DFT results

With r2SCAN, we obtain for trigonal TlGd(SeO4)2 (space group P-3m1) a calculated energy gap of 4.69 eV.
Calculations on holes in matlockite (PbClF) (space group P4/nmm) with HSE06+SOC yield a 600 K Seebeck coefficient when doped to 1e+18 carriers per cubic centimeter of 755 uV/K, a 600 K Seebeck coefficient when doped to 1e+19 carriers per cubic centimeter of 557 uV/K, a 600 K Seebeck coefficient when doped to 1e+20 carriers per cubic centimeter of 359 uV/K and a 600 K Seebeck coefficient when doped to 1e+21 carriers per cubic centimeter of 167 uV/K.
With r2SCAN, we obtain for Pt4Au (space group Immm) a Re(ε) at 633 nm of -22 and an Im(ε) at 633 nm of 21.
Calculations on P-3m1 CaZn2As2(0001) on R-3m CdCN2(01-12) with r2SCAN+rVV10 with HSE06 band edges yield a valence-band edge of the film above that of the substrate of 1.95 eV and a conduction-band edge of the film above that of the substrate of -0.44 eV.
With r2SCAN+U+rVV10, we obtain for trigonal TlBiVCl6 (thallium bismuth vanadium chloride) (space group P-31c) a θ_CW of -2.1 K.
Calculations on GaSn2Bi (space group P4/mmm) with r2SCAN+rVV10 yield a plasma frequency ω_p of 7.87 eV, an rms band velocity at the Fermi level of 11.8 ×10⁵ m/s, a figure of merit ρ_0λ of 9.99 ×10⁻¹⁶ Ω m², a minimum plasma frequency of 7.46 eV, a largest intraband plasma frequency of 8.64 eV and a resistivity scaling figure of merit ρλ for the best axis of 8.69 ×10⁻¹⁶ Ω m².
With r2SCAN, we obtain for the (201) surface of monoclinic Hf2TiN2 (hafnium titanium nitride) (space group C2/m) a WF of 2.80 eV.
Calculations on hexagonal CoZn2Si (cobalt zinc silicide) (space group P63/mmc) with r2SCAN yield an average Bader charge of Co of -0.80 e, an average Bader charge of Zn of 0.29 e and an average Bader charge of Si of 0.22 e.
Calculations on rhombohedral NiTi3Sb2(PO4)6 (space group R3) with r2SCAN+U yield a n(Ni 3d) per atom summed over filled states of 8.2, a centre of gravity of the occupied Ni 3d states with respect to the top of the valence band of -4.39 eV, a n(Ti 3d) per atom summed over filled states of 2.0, a centre of gravity of the occupied Ti 3d states with respect to the top of the valence band of -4.45 eV, a n(Sb 5s) per atom summed over filled states of 1.7 and a centre of gravity of the occupied Sb 5s states with respect to the top of the valence band of -8.82 eV.
Calculations on MnHfSnO6 (space group P42nm) with r2SCAN+U and HSE06 yield a highest electromechanical coupling k² in the thickness-shear mode of 0.1 %, a max. e31,f (clamped film) of 0.16 C/m2 and a max. energy harvesting FoM of 0.17 GPa.
With r2SCAN, we obtain for rhombohedral Pt2Al3Si (platinum aluminum silicide) (space group R3m) a bulk elastic modulus of 152 GPa.
Calculations on the (10-14) surface of rhombohedral MnSc2SnO6 (manganese scandium tin oxide) (space group R3) (terminated by O over 2 O, from the bulk band edges) with r2SCAN+U yield a CBM depth below vacuum of 3.38 eV.
With r2SCAN, we obtain for La3Pt2Sn3 (space group Cmcm) an average Bader charge of La of 1.49 e, an average Bader charge of Pt of -1.55 e and an average Bader charge of Sn of -0.46 e.
Calculations on trigonal SrCr2Sb2 (strontium chromium antimonide) (space group P-3m1) with r2SCAN (remark: without LO-TO splitting) yield a maximum zone-center phonon frequency (no LO-TO splitting) of 199 cm^-1.
Calculations on orthorhombic YCrO3 (+0.8% uniaxial strain along [100]) with PET-OMat-S (machine-learned potential) (remark: not the ground state) yield an average volume per atom of 11.4 A^3/atom.
With r2SCAN+rVV10, we obtain for FrKNaSb (space group P-3m1) a zz component of the Na electric-field-gradient tensor in its principal axis system of 1.77 ×10²¹ V/m², a sodium electric field gradient (EFG) asymmetry parameter of 0.00, a Na quadrupolar coupling constant C_Q (absolute value) of 4.44 MHz, a highest ν_NQR(Na) of 2.22 MHz, a zz component of the Sb electric-field-gradient tensor in its principal axis system of 0.64 ×10²¹ V/m² and an antimony electric field gradient (EFG) asymmetry parameter of 0.00.